Calculated properties

Compound & Symmetry & Functional & Result \\
\hline
Li$_3$YAs$_2$ & P$\bar{3}$m1 & PBE0 & volume of the unit cell 103.6 Å³; number of atoms in the cell 6; volume per atom 17.27 Å³ \\
Cu$_2$C$_6$N$_5$H$_4$Br & Cc & r2SCAN+rVV10 & volume of the unit cell 805.0 Å³; number of atoms in the cell 72; volume per atom 11.18 Å³ \\
Zr$_{12}$Au$_4$C$_9$Bi$_6$ & C2/m & DFT (r2SCAN) & volume of the unit cell (62 atoms) 1162 Å³ \\
GaSc3SeTe5 & Pm & SevenNet-0 (machine-learned potential) & volume of the unit cell (10 atoms) 307.3 Å³ \\
Ag$_2$Ir$_2$O$_5$ & Cm & DFT (r2SCAN) & volume of the unit cell (144 atoms) 1763 Å³; volume per atom 12.24 Å³ \\
Na$_2$LiFeF$_6$ & P2$_1$/c & r2SCAN+U & volume of the unit cell 222.0 Å³; number of formula units Z 2 \\
Li$_6$Sr$_5$ & Cmmm & DFT (PBEsol) & volume of the unit cell 797.7 Å³; number of formula units Z 2; volume per atom 36.26 Å³ \\
TiCoGe & Pnma & DFT (r2SCAN) & volume of the unit cell 163.0 Å³; number of atoms in the cell 12 \\
Sr$_6$S$_5$ & C2/m & PET-MAD-S 1.6+D3(BJ) (machine-learned potential) & volume of the unit cell (22 atoms) 649.9 Å³ \\
Be$_3$Ti$_4$N$_6$ & P$\bar{6}$m2 & DFT (r2SCAN) & volume of the unit cell 110.8 Å³; number of atoms in the cell 13 \\
BNbO4 & F-43m & BEEF-vdW & volume of the unit cell (Z = 4) 446.2 Å³; volume per atom 18.59 Å³ \\
Cs$_2$NbVBr$_6$ & P$\bar{3}$m1 & r2SCAN+rVV10 & volume of the unit cell 320.8 Å³; number of atoms in the cell 10; volume per atom 32.08 Å³ \\